Calculated properties

| Compound | Space group | Functional | Result |
|---|---|---|---|
| Rh7La3P2 | #65 | r2SCAN meta-GGA | La 5d orbital occupancy per atom 2.1; band center ε_5d − EF of occupied La states -2.72 eV; La 4f orbital occupancy per atom 0.2; band center ε_4f − EF of occupied La states -1.90 eV; Rh 4d orbital occupancy per atom 8.3; band center ε_4d − EF of occupied Rh states -2.38 eV |
| VOF | #14 | r2SCAN+U | V 3d orbital occupancy per atom 3.1; band center ε_3d − E_VBM of occupied V states -2.43 eV; O 2p orbital occupancy per atom 4.9; band center ε_2p − E_VBM of occupied O states -4.39 eV; F 2p orbital occupancy per atom 5.7; band center ε_2p − E_VBM of occupied F states -6.53 eV |
| Y2CaSe4 | #74 | r2SCAN+rVV10 | Y 4d orbital occupancy per atom 1.8; Se 4p orbital occupancy per atom 4.9; band center ε_4p − E_VBM of occupied Se states -1.95 eV |
| HfLa2N2Te2 | #139 | r2SCAN meta-GGA | La 5d orbital occupancy per atom 1.6; band center ε_5d − E_VBM of occupied La states -2.86 eV; La 4f orbital occupancy per atom 0.2; band center ε_4f − E_VBM of occupied La states -1.81 eV; Hf 5d orbital occupancy per atom 2.1; band center ε_5d − E_VBM of occupied Hf states -3.24 eV |
| InSb3Se6 | P21/m | r2SCAN+rVV10 | In 5s orbital occupancy per atom 1.0; band center ε_5s − E_VBM of occupied In states -6.69 eV; In 5p orbital occupancy per atom 1.6; Sb 5s orbital occupancy per atom 1.9; band center ε_5s − E_VBM of occupied Sb states -8.93 eV; Sb 5p orbital occupancy per atom 2.5 |
| La5Pt6 | Cmmm | r2SCAN meta-GGA | La 5d orbital occupancy per atom 2.0; band center ε_5d − EF of occupied La states -2.83 eV; La 4f orbital occupancy per atom 0.2; band center ε_4f − EF of occupied La states -2.45 eV; Pt 5d orbital occupancy per atom 9.0; band center ε_5d − EF of occupied Pt states -3.27 eV |
| AlH3 | #227 | r2SCAN meta-GGA | Al 3p orbital occupancy per atom 1.6; band center ε_3p − E_VBM of occupied Al states -3.68 eV; H 1s orbital occupancy per atom 1.2; band center ε_1s − E_VBM of occupied H states -3.26 eV |
| Pd6AuIn | P-6m2 | r2SCAN meta-GGA | In 5p orbital occupancy per atom 1.9; band center ε_5p − EF of occupied In states -3.63 eV |
| K7SrGd2B15O30 | R32 | r2SCAN meta-GGA | B 2p orbital occupancy per atom 1.1; band center ε_2p − E_VBM of occupied B states -4.67 eV; O 2p orbital occupancy per atom 5.0; band center ε_2p − E_VBM of occupied O states -2.62 eV |
| Sn3Rh9Y3B2 | #189 | r2SCAN meta-GGA | Y 4d orbital occupancy per atom 2.0; band center ε_4d − EF of occupied Y states -2.87 eV; Rh 4d orbital occupancy per atom 8.4; band center ε_4d − EF of occupied Rh states -2.65 eV; Sn 5s orbital occupancy per atom 1.2; band center ε_5s − EF of occupied Sn states -8.53 eV |
| PuCrPbO6 | #163 | r2SCAN+U | Pu 6d orbital occupancy per atom 1.6; band center ε_6d − E_VBM of occupied Pu states -4.43 eV; Pu 5f orbital occupancy per atom 4.7; band center ε_5f − E_VBM of occupied Pu states -2.70 eV; O 2p orbital occupancy per atom 4.6; band center ε_2p − E_VBM of occupied O states -3.27 eV |
| Cs2OHI | #11 | r2SCAN+rVV10 | Cs 5p orbital occupancy per atom 6.0; band center ε_5p − E_VBM of occupied Cs states -7.06 eV; O 2p orbital occupancy per atom 5.3; band center ε_2p − E_VBM of occupied O states -1.08 eV; H 1s orbital occupancy per atom 0.3; band center ε_1s − E_VBM of occupied H states -3.80 eV |
| NiNdSi2 | #63 | r2SCAN meta-GGA | Nd 5d orbital occupancy per atom 2.4; band center ε_5d − EF of occupied Nd states -2.75 eV; Ni 3d orbital occupancy per atom 8.9; band center ε_3d − EF of occupied Ni states -2.49 eV; Si 3p orbital occupancy per atom 2.9; band center ε_3p − EF of occupied Si states -3.42 eV |
| Eu3Mn2CmO8 | Amm2 | r2SCAN+U | Cm 6d orbital occupancy per atom 1.2; occupied Cm 6d band center relative to the Fermi level -4.42 eV; Cm 5f orbital occupancy per atom 7.1; occupied Cm 5f band center relative to the Fermi level -2.94 eV; O 2p orbital occupancy per atom 4.9; band center ε_2p − EF of occupied O states -4.17 eV |
| CuCsSbSe3 | #11 | r2SCAN+rVV10 | Sb 5p orbital occupancy per atom 2.4; Se 4p orbital occupancy per atom 4.7; band center ε_4p − EF of occupied Se states -2.69 eV |
| NpAc6O12 | #148 | r2SCAN+U | Np 5f orbital occupancy per atom 3.5; band center ε_5f − E_VBM of occupied Np states -1.40 eV; O 2p orbital occupancy per atom 4.7; band center ε_2p − E_VBM of occupied O states -1.47 eV |